Calculated properties

compound  space group  case  functional  remark  result
orthorhombic Zn2TaN3  Cmc2_1, orthorhombic  Li_Zn center  DD-RSH-CAM  further charges may be stable  (0/−1) charge transition level above the VBM 0.58 eV; (0/−1) charge transition level below the CBM 3.46 eV
c-indium(III) oxide  -  Bi_In center, site 24d at 0.28 0 0.25  HSE06  further charges may be stable  (+2/+1) charge transition level above the VBM 1.52 eV; (+2/+1) charge transition level below the CBM 1.07 eV; (+1/0) charge transition level above the VBM 1.69 eV; (+1/0) charge transition level below the CBM 0.91 eV
monoclinic Zn2As2O7 (zinc pyroarsenate)  C2/c, monoclinic  V_As center, site 8f at 0.1 0.0 0.31  HSE06  -  (+3/+2) charge transition level above the VBM 0.01 eV; (+3/+2) charge transition level below the CBM 4.18 eV; (+2/+1) charge transition level above the VBM 1.25 eV; (+2/+1) charge transition level below the CBM 2.94 eV; (+1/−1) charge transition level above the VBM 1.91 eV; (+1/−1) charge transition level below the CBM 2.29 eV
c-silicon  -  Ni_i–S_Si complex  r2SCAN  -  (+2/+1) charge transition level above the VBM 0.17 eV; (+1/0) charge transition level above the VBM 0.32 eV